Computed values

We ran r2SCAN+SOC on Ca2MgIn6(11-20) surface [P-3m1] (9.6 Å film) and found that its work function is 3.96 eV.
We ran DFT-r2SCAN on W3Mo(110) surface [Fm-3m] and found that its work function is 4.79 eV.
When Sc5Ga3(0001) surface [P6_3/mcm] (a half layer of Sc termination above Sc3Ga3) is calculated with DFT-r2SCAN, the work function is 3.16 eV.
When CaPtSn(10-10) surface [P-62m] (6.4 Å film) is calculated with DFT-HSE06, the work function is 2.66 eV.
When Zn2NiO4(011) surface [Imma] (O (out of 3 O) termination above O, Zn2Ni, O, 3 O and Zn) is calculated with DFT-r2SCAN, the work function is 6.70 eV.
When the (001) surface of TiNbO4 [Cm] (ending in half a plane of Nb over TiO) is calculated with DFT-r2SCAN, the work function is 3.85 eV.
When SrNiSi3(001) surface [I4mm] (a half layer of Sr termination above Ni) is calculated with DFT-r2SCAN, the work function is 1.88 eV.
We ran DFT-r2SCAN on the (100) surface of ZrNiGa2 [I4mm] (ending in ZrNi over 2 Zr) and found that its work function is 3.96 eV.
When the (100) surface of CsCl-type LaAg [Pm-3m] (ending in La over Ag) is calculated with DFT-r2SCAN, the work function is 2.96 eV.
We ran r2SCAN+rVV10 on the (10-11) surface of MgMnIn4Se8 [R3m] (ending in half a plane of In over In and 4 Se) and found that its work function is 4.96 eV.
We ran DFT-r2SCAN on TmNi4Cd(110) surface [F-43m] (TmNi2Cd termination above 2 Ni) and found that its work function is 3.78 eV.
When the (110) surface of ScRu4Ga4 [I4mm] is calculated with DFT-r2SCAN, the work function is 4.44 eV.
When C54 TiGe2(001) surface (8.7 Å film) is calculated with DFT-PBEsol, the work function is 4.10 eV.
We ran N12 on Hf5Te4(110) surface [I4/m] (22.5 Å film) and found that its work function is 3.18 eV.
We ran DFT-r2SCAN on TmNiGa4(112) surface [Cmcm] (Ga termination above Ni) and found that its work function is 4.27 eV.
We ran DFT-r2SCAN on IrCo2Cu2Al5(010) surface [C2/m] (8.0 Å film) and found that its work function is 4.70 eV.
When W2MoCoB3(001) surface [Cmcm] (WB termination above Co) is calculated with DFT-r2SCAN, the work function is 4.05 eV.
When LaGa2Al2(101) surface [I4/mmm] (La termination above Al) is calculated with DFT-r2SCAN, the work function is 2.29 eV.
We ran DFT-r2SCAN on AgCr2S4(111) surface [Fd-3m] (a half layer of Cr termination above Ag) and found that its work function is 4.74 eV.
We ran DFT-r2SCAN on Heusler Co2FeSi(331) surface and found that its work function is 4.37 eV.
When ZrAuAl2(111) surface [P4/mmm] is calculated with DFT-r2SCAN, the work function is 4.18 eV.
When the (10-10) surface of Y2Pt4InAl [P-3m1] (3.8 Å film) is calculated with r2SCAN+SOC, the work function is 3.61 eV.
We ran AM05 on Ag3Te(11-20) surface [P6_3/mmc] (9.2 Å film) and found that its work function is 4.59 eV.
When Mn11Pd21(100) surface [P4/mmm] (Mn2Pd6 termination above Mn4Pd4) is calculated with DFT-r2SCAN, the work function is 4.54 eV.